ZrNi2Al5 intermetallic (space group No. 139)
functional: PBEsol+DMFT
electronic specific heat coefficient: 5.992 mJ/(mol K²)

Ba2Sr2Mg (space group I4/mmm)
functional: r²SCAN
E_hull: 21 meV per atom
crystal binding energy relative to isolated atoms: 1.90 eV per atom
electronic DOS g(E_F): 0.88 per eV per atom
band-structure Sommerfeld coefficient γ_band: 10.35 mJ/(mol K²)
density: 2.94 g/cm³

LaAg2Al3 intermetallic (space group No. 191)
functional: r²SCAN
S_298.15: 204.84 J/(mol K)

Rb2NaMnF6 (rubidium sodium manganese fluoride) (space group No. 139)
functional: r2SCAN+U
phonon entropy at 50 K: 30 J/(mol K)
phonon entropy at 100 K: 97 J/(mol K)
phonon entropy at 200 K: 213 J/(mol K)
phonon entropy at 298 K: 298 J/(mol K)
phonon entropy at 600 K: 461 J/(mol K)
phonon entropy at 1000 K: 586 J/(mol K)

RhTh2I2 (rhodium thorium iodide) (space group No. 12)
functional: r2SCAN+rVV10
E_hull: 0.0 meV per atom
crystal binding energy relative to isolated atoms: 5.47 eV per atom
electronic DOS g(E_F): 0.56 per eV per atom
band-structure Sommerfeld coefficient γ_band: 6.55 mJ/(mol K²)
density: 8.15 g/cm³
formation energy with SOC: -1.176 eV per atom

PdNi2P (palladium nickel phosphide) (space group No. 63)
functional: PBEsol+DMFT
electronic specific heat coefficient: 5.128 mJ/(mol K²)

Sc12Cr5C15 (scandium chromium carbide) (space group No. 189)
functional: r²SCAN
E_hull: 102 meV per atom
crystal binding energy relative to isolated atoms: 6.06 eV per atom
electronic DOS g(E_F): 0.26 per eV per atom
band-structure Sommerfeld coefficient γ_band: 19.2 mJ/(mol K²)
density: 3.94 g/cm³

W2AlRh intermetallic (space group No. 25)
functional: PBEsol+DMFT
electronic specific heat coefficient: 5.364 mJ/(mol K²)

La4N3F (space group No. 65)
functional: r²SCAN
E_hull: 23 meV per atom
crystal binding energy relative to isolated atoms: 5.81 eV per atom
electronic DOS g(E_F): 0.34 per eV per atom
band-structure Sommerfeld coefficient γ_band: 6.40 mJ/(mol K²)
density: 7.00 g/cm³

La2Co2SiC (space group No. 71)
functional: r²SCAN
E_hull: 6 meV per atom
crystal binding energy relative to isolated atoms: 5.36 eV per atom
electronic DOS g(E_F): 0.56 per eV per atom
band-structure Sommerfeld coefficient γ_band: 7.98 mJ/(mol K²)
density: 6.56 g/cm³

ReTeS (space group F-43m)
functional: r²SCAN
heat capacity at constant volume (50 K): 17.4 J/(mol K)
heat capacity at constant volume (100 K): 39.9 J/(mol K)
heat capacity at constant volume (200 K): 60.3 J/(mol K)
heat capacity at constant volume (298 K): 67.2 J/(mol K)
heat capacity at constant volume (600 K): 72.9 J/(mol K)
heat capacity at constant volume (1000 K): 74.1 J/(mol K)

B19 MoIr
functional: r²SCAN
phonon entropy at 50 K: 4.0 J/(mol K)
phonon entropy at 100 K: 18.8 J/(mol K)
phonon entropy at 200 K: 45.8 J/(mol K)
phonon entropy at 298 K: 64.0 J/(mol K)
phonon entropy at 600 K: 97.8 J/(mol K)
phonon entropy at 1000 K: 123.0 J/(mol K)

Sc2AsSe (space group No. 160)
functional: r²SCAN
E_hull: 86 meV per atom
crystal binding energy relative to isolated atoms: 5.04 eV per atom
electronic DOS g(E_F): 0.64 per eV per atom
band-structure Sommerfeld coefficient γ_band: 6.04 mJ/(mol K²)
density: 4.87 g/cm³

MgRh2B (magnesium rhodium boride) (space group No. 51)
functional: r²SCAN
E_hull: 37 meV per atom
crystal binding energy relative to isolated atoms: 5.24 eV per atom
electronic DOS g(E_F): 0.30 per eV per atom
band-structure Sommerfeld coefficient γ_band: 2.84 mJ/(mol K²)
density: 7.73 g/cm³

zeolite ABW-type LiZnAsO4·H2O
functional: r²SCAN
heat capacity at constant volume (50 K): 34 J/(mol K)
heat capacity at constant volume (100 K): 73 J/(mol K)
heat capacity at constant volume (200 K): 129 J/(mol K)
heat capacity at constant volume (298 K): 163 J/(mol K)
heat capacity at constant volume (600 K): 207 J/(mol K)
heat capacity at constant volume (1000 K): 224 J/(mol K)

YAuAl intermetallic (space group No. 62)
functional: r²SCAN
E_hull: 0.0 meV per atom
crystal binding energy relative to isolated atoms: 4.60 eV per atom
electronic DOS g(E_F): 0.51 per eV per atom
band-structure Sommerfeld coefficient γ_band: 3.57 mJ/(mol K²)
density: 8.35 g/cm³
formation energy with SOC: -0.922 eV per atom

amorphous Ir39Ti33Zr28
functional: r²SCAN
remark: a learned potential made the glass
electronic DOS g(E_F): 0.83 per eV per atom
noninteracting Sommerfeld coefficient: 2.4 ×10⁻⁴ k_B/K per atom

Zr2VPd9 intermetallic (space group No. 123)
functional: r²SCAN
E_hull: 3 meV per atom
crystal binding energy relative to isolated atoms: 5.07 eV per atom
electronic DOS g(E_F): 0.25 per eV per atom
band-structure Sommerfeld coefficient γ_band: 7.0 mJ/(mol K²)
density: 10.59 g/cm³

Ba2PdGa3Al4 intermetallic (space group No. 115)
functional: r²SCAN
E_hull: 67 meV per atom
crystal binding energy relative to isolated atoms: 3.59 eV per atom
electronic DOS g(E_F): 0.46 per eV per atom
band-structure Sommerfeld coefficient γ_band: 10.9 mJ/(mol K²)
density: 5.19 g/cm³

amorphous In13Se87
functional: r2SCAN+rVV10
remark: a learned potential made the glass
vibrational entropy at 300 K: 5.34 k_B per atom
E_ZPE: 23.6 meV per atom

La4AuAl intermetallic (space group No. 11)
functional: r²SCAN
E_hull: 42 meV per atom
crystal binding energy relative to isolated atoms: 4.23 eV per atom
electronic DOS g(E_F): 1.02 per eV per atom
band-structure Sommerfeld coefficient γ_band: 14.40 mJ/(mol K²)
density: 7.10 g/cm³
formation energy with SOC: -0.448 eV per atom

Rb7Ag8F24 (rubidium silver fluoride) (space group No. 221), double counting: following, kelvin: 600
functional: PBEsol+DMFT at 600 K
magnetic-ion PDOS normalized to the total DOS at the poorer DMFT gap edge (0 when the gap is absent or determined by a wide band): 0.00 %
electronic heat capacity coefficient by DMFT: 101 mJ/(mol K²)

Hf2ZrCrN2 (hafnium zirconium chromium nitride) (space group No. 38)
functional: PBEsol+DMFT
electronic specific heat coefficient: 37.542 mJ/(mol K²)

SrAgMnCl6 (strontium silver manganese chloride) (space group No. 163)
functional: r2SCAN+U+rVV10
E_hull: 62 meV per atom
electronic DOS g(E_F): 0.22 per eV per atom
band-structure Sommerfeld coefficient γ_band: 4.59 mJ/(mol K²)
density: 3.46 g/cm³

BaSrSn intermetallic (space group No. 62)
functional: r²SCAN
heat capacity at constant volume (50 K): 48.9 J/(mol K)
heat capacity at constant volume (100 K): 66.3 J/(mol K)
heat capacity at constant volume (200 K): 72.6 J/(mol K)
heat capacity at constant volume (298 K): 73.8 J/(mol K)
heat capacity at constant volume (600 K): 74.7 J/(mol K)
heat capacity at constant volume (1000 K): 74.7 J/(mol K)

Hf2ZnAl5 intermetallic (space group No. 55)
functional: r²SCAN
E_hull: 9 meV per atom
crystal binding energy relative to isolated atoms: 4.44 eV per atom
electronic DOS g(E_F): 0.28 per eV per atom
band-structure Sommerfeld coefficient γ_band: 5.28 mJ/(mol K²)
density: 7.00 g/cm³
formation energy with SOC: -0.422 eV per atom

MgTe6O13 (space group No. 148)
functional: r²SCAN
heat capacity at constant volume (50 K): 80 J/(mol K)
heat capacity at constant volume (100 K): 186 J/(mol K)
heat capacity at constant volume (200 K): 322 J/(mol K)
heat capacity at constant volume (298 K): 392 J/(mol K)
heat capacity at constant volume (600 K): 464 J/(mol K)
heat capacity at constant volume (1000 K): 486 J/(mol K)

YAg2Al5 intermetallic (space group No. 71)
functional: r²SCAN
E_hull: 58 meV per atom
crystal binding energy relative to isolated atoms: 3.69 eV per atom
electronic DOS g(E_F): 0.27 per eV per atom
band-structure Sommerfeld coefficient γ_band: 5.12 mJ/(mol K²)
density: 4.89 g/cm³

Sr3Pd4In2 intermetallic (space group No. 12)
functional: r²SCAN
E_hull: 11 meV per atom
crystal binding energy relative to isolated atoms: 3.65 eV per atom
electronic DOS g(E_F): 0.48 per eV per atom
band-structure Sommerfeld coefficient γ_band: 10.17 mJ/(mol K²)
density: 6.74 g/cm³

delta-Ni2Al3 (space group P-3m1)
functional: PBEsol+DMFT
electronic specific heat coefficient: 3.490 mJ/(mol K²)

Sc6InGa2 intermetallic (space group No. 71)
functional: r²SCAN
E_hull: 24 meV per atom
crystal binding energy relative to isolated atoms: 4.08 eV per atom
electronic DOS g(E_F): 0.68 per eV per atom
band-structure Sommerfeld coefficient γ_band: 14.31 mJ/(mol K²)
density: 4.35 g/cm³

Nb3C2 (niobium carbide) (space group No. 164)
functional: r²SCAN
E_hull: 37 meV per atom
crystal binding energy relative to isolated atoms: 7.52 eV per atom
electronic DOS g(E_F): 0.35 per eV per atom
band-structure Sommerfeld coefficient γ_band: 4.15 mJ/(mol K²)
density: 7.74 g/cm³